Computed values

According to DFT (r2SCAN), tetragonal SrNiSi$_{3}$ [#107] has a G-modulus of 62.8 GPa, an E-modulus of 155 GPa, a Poisson ratio of 0.23, a volumetric mass density of 4.50 g/cm3, a bulk modulus (K) of 97.0 GPa and a Ranganathan–Ostoja-Starzewski anisotropy index of 0.13.